Q: What does DFT-r2SCAN give for a-Fe82P18 (remark: a learned potential made the glass; some cells are partly ordered)?
A: The harmonic c_V at 100 K is 0.249 J g⁻¹ K⁻¹, the harmonic c_V at 150 K is 0.343 J g⁻¹ K⁻¹, the harmonic c_V at 200 K is 0.393 J g⁻¹ K⁻¹, the harmonic c_V at 250 K is 0.422 J g⁻¹ K⁻¹, the harmonic c_V at room temperature is 0.439 J g⁻¹ K⁻¹ and the harmonic c_V at 400 K is 0.458 J g⁻¹ K⁻¹.

Q: What does r²SCAN shifted to the HSE06 gap give for LaNbO3(TeO3) (No. 2)?
A: The long-wavelength index of refraction is 2.09, the high-frequency dielectric constant is 4.36, the optical constant n at 589 nm is 2.14, the optical birefringence (λ → ∞) is 0.068, the optical birefringence at 589 nm is 0.077 and the ν_d is 30.

Task: estimate the DFT-r2SCAN result for ekanite (Ca2ThSi8O20).
Answer: electric field gradient V_zz at Ca -5.37 ×10²¹ V/m², asymmetry parameter of the electric field gradient at Ca 0.76, magnitude of C_Q(Ca) 5.29 MHz, highest Ca NQR frequency 1.06 MHz, electric field gradient V_zz at Th 44.9 ×10²¹ V/m² and asymmetry parameter of the electric field gradient at Th 0.00

Q: What does DFT-r2SCAN give for Hf4Zr8C8S5 (0001) (No. 160)?
A: The WF is 6.66 eV.